Simulation summary

- tetragonal ScZrSn (I4mm, no. 107): OFR2 (remark: doubtful: it relaxed to a cell whose proportions differ from the given one's by over 8%) volume 22.2 Å³/atom